Simulation summary

With r2SCAN with HSE06 band edges, we obtain for substitutional Cl on the O site in monazite-type lanthanum vanadate (site 4e at 0.34 0.61 0.02, in the growth that favours it most) (remark: further charges may be stable) a formation energy at the VBM for charge state +1 of -1.71 eV and a formation energy at the VBM for charge state 0 of 1.67 eV.

Calculations on zirconium vanadium fluoride (Zr$_{3}$VF$_{15}$) (R-3c) with r2SCAN+U shifted to the HSE06 gap yield a long-wavelength refractive index of 1.59, an ion-clamped dielectric constant of 2.54, a n(589 nm) of 1.61, a Δn(λ → ∞) of 0.005, a birefringence (λ = 589 nm) of 0.004 and an Abbe number of 69.

With r²SCAN, we obtain for FeCoB glass (atomic ratio Fe:Co:B = 51:34:15) (remark: a learned potential made the glass) a mass density of 7.81 g/cc.

Calculations on RhPt7 (Fm-3m) with r²SCAN yield a volume-normalised absorption cross-section of a small spherical particle in water over 400–700 nm of 10 μm²/μm³ and a volume-normalised absorption cross-section of a small spherical particle in water over 700–1350 nm of 1.9 μm²/μm³.

Calculations on scandium platinum silicide (ScPt$_{2}$Si$_{2}$) (I4/mmm) with SevenNet-l3i5 (machine-learned potential) (remark: without LO-TO splitting) yield a maximum zone-center phonon frequency (no LO-TO splitting) of 500 1/cm.

Calculations on C$_{3}$H$_{10}$CaCl$_{2}$N$_{2}$O$_{4}$ (P-1) with r2SCAN+rVV10 yield an energy above the convex hull of 90 meV atom⁻¹, a cohesive energy per atom of 4.29 eV/atom and a ρ of 1.73 g/cc.

With r2SCAN+rVV10, we obtain for the (102) surface of AgBSe2 (I-42d) a surface energy per unit area of 0.44 J m⁻².

With r²SCAN, we obtain for La$_{2}$Y$_{2}$In intermetallic (R-3m) a theoretical band gap of 0.00 eV.

With r2SCAN with HSE06 band edges, we obtain for a missing Ta atom in barium cadmium tantalate (Ba$_{3}$CdTa$_{2}$O$_{9}$) (P-3m1) a zero-phonon line (ZPL) for hole capture at q = -2 of 2.70 eV, a lattice relaxation energy for hole capture by the -2 charge state of 1.81 eV, a mean phonon energy of the q → q + 1 hole-capture transition with q = -2 of 28 meV, a Huang–Rhys factor S (lower bound, hole capture, q = -2) of 65.0, a classical barrier for nonradiative hole capture in charge state -2 of 0.11 eV and an emission peak energy for radiative hole capture in charge state -2 of 0.89 eV.

With r²SCAN, we obtain for the (010) surface of AgCu2PS4 (Pmn21) (ending in 2 S over 2 Cu) an isotropic surface stress f (tensile positive) of 0.4 N/m.

With HSE, we obtain for Ba$_{2}$WO$_{3}$F$_{4}$ (Cc) a theoretical band gap of 5.32 eV.

With GGA-PBEsol, we obtain for RuCo$_{2}$IrRh$_{2}$Al$_{6}$ (Fmm2) an average volume per atom of 12.6 Å³/atom.